r2SCAN meta-GGA predicts that Cu8Se3S3 (space group R-3m) has a bare Drude plasma energy of 2.02 eV, a ħω of the lowest plasmon of 1.85 eV, a width of the transparency window above the plasmon of 0.00 eV, an α$_s$ (opaque sample) of 52 %, a VLT (10 nm film) of 76 % and a hyperbolic spectral bandwidth Δ(ħω) of 0.00 eV. r2SCAN meta-GGA predicts that Zn$_6$InGa$_8$ (space group R$\bar{3}$) has a R at λ = 450 nm of 86 %, a R at λ = 550 nm of 85 %, a R at λ = 633 nm of 84 % and a R at λ = 650 nm of 84 %.